## CsAu(N3)4 [C2/c]
r2SCAN results
ΔE(VB1–VB2): 0.00 eV

## ScW(PO4)3 [R-3]
r2SCAN results
atomic volume: 14 Å³ per atom

## AuLi4NaO4 [C2/m, #12]
HSE06 results
calculated smallest direct band-gap energy Eg,dir: 3.42 eV
calculated band gap with SOC: 3.49 eV
calculated smallest direct gap including spin–orbit coupling (SOC): 3.49 eV

## ZnBaOSe [Cmcm, #63]
GW (G0W0 from r2SCAN) results
calculated band gap Eg: 3.5 eV

## Al5PdIrSr [Imm2, #44]
r2SCAN results
calculated band gap with SOC: 0.00 eV

## GaAgLi2SiS5 [P21, #4], P substituting for S (PS)
the study of a defect (r2SCAN, along one configuration coordinate) results
width of the acceptor-related luminescence band at room temperature: 0.37 eV
Huang-Rhys factor of the defect: 10.0

## RuTi5 [P63/mmc, #194], 99Ru Mössbauer effect
r2SCAN results
isomer shift (IS) at the Ru site relative to Ru metal: 0.31 mm/s
Ru quadrupole interaction eQV_zz: 1.07 mm/s
principal EFG component Vzz at the Ru site: 13.8 ×10²¹ V/m²
EFG asymmetry (Ru): 0.00

## spinel MgHo2Se4
r2SCAN+rVV10 results
ΔE(VB1–VB2): 0.00 eV

## C2H4LiO5P [P21/c, #14]
r2SCAN+rVV10 results
electron density-of-states effective mass: 8.5 m₀
effective density of states in the conduction band at 300 K: 6.2e+20 cm^-3
energy offset of the second conduction band from the first: 0.00 eV
hole eff. mass: 16 m₀
hole DOS effective mass: 15 m₀
Nv at 300 K: 1.5e+21 cm^-3

## La5B2N6 [C2/m, #12]
r2SCAN results
mean net atomic charge of La from Bader analysis: 1.82 e
mean net atomic charge of B from Bader analysis: 1.26 e
mean net atomic charge of N from Bader analysis: -1.94 e

## Al2PdRu [P4/mmm, #123]
r2SCAN results
ratio of absorption cross-section to particle volume for a small sphere suspended in water at wavelengths of 400 to 700 nm: 20 μm²/μm³
ratio of absorption cross-section to particle volume for a small sphere suspended in water at wavelengths of 700 to 1350 nm: 7.9 μm²/μm³

## Mg8Cu2AlZn [P422], -1% uniaxial strain along [001]
r2SCAN results
atomic volume: 19 Å³ per atom

## MnCr2V8 [C2/m, #12]
r2SCAN results
density of states at the Fermi level: 0.88 per eV per atom

## AgFeY2C [P4/mmm, #123]
r2SCAN results
per-atom electron population of the occupied C(2p) states: 3.5
band center ε_2p − EF of occupied C states: -3.04 eV

## GaSi2Te6 [C2/c, #15]
HSE06 results
calculated band gap with SOC: 0.00 eV

## CaGaSi [Imma]
HSE06 results
ΔEf: -0.3 eV atom⁻¹

## In3CuRu2Zr3 [P-62m, #189], (30-31) surface
r2SCAN results
WF: 4.0 eV

## Ga3In4Ba [P4/mmm, #123]
r2SCAN results
Ba-5d N(EF) per eV per Ba atom: 0.21
In-5s N(EF) per eV per In atom: 0.075
In-5p N(EF) per eV per In atom: 0.18
Ga-4s N(EF) per eV per Ga atom: 0.045
Ga-4p N(EF) per eV per Ga atom: 0.20

## FeVSc [Imma, #74]
r2SCAN results
magnetic moment at the Sc site: 0.36 μB
magnetic moment at the V site: 1.38 μB
magnetic moment at the Fe site: -2.39 μB

## C10H8CaF4O6 [C2/c, #15]
r2SCAN+rVV10 results
principal EFG component Vzz at the Ca site: 1.96 ×10²¹ V/m²
EFG asymmetry (Ca): 0.82
magnitude of the Ca quadrupole coupling constant: 1.94 MHz
highest NQR transition frequency for Ca: 0.385 MHz

## nickel fluoride (NiF2) [Pbcn, #60]
r2SCAN+U results
second-order elastic constant C11: 138 GPa
second-order elastic constant C12: 100 GPa
second-order elastic constant C13: 93.9 GPa
second-order elastic constant C22: 176 GPa
second-order elastic constant C23: 90.5 GPa
second-order elastic constant C33: 194 GPa

## SnZnP2O7 [P-1, #2], calculated at 300 K
r2SCAN results
frequency at 50% cumulative lattice thermal conductivity for 100 nm grains: 48 1/cm
frequency at 90% cumulative lattice thermal conductivity for 100 nm grains: 251 1/cm

## sodium metasilicate (Na2SiO3) [Cmc21, #36]
BEEF-vdW, with its ensemble's spread results
ΔEf: -2.4 eV atom⁻¹
experimental value: formation enthalpy = -1561 kJ/mol

## rock-salt strontium telluride, v_Te migration, 2+ charge state
r2SCAN results
remark: not checked against measurements
Em (shortest jump, 4.74 Å): 1.74 eV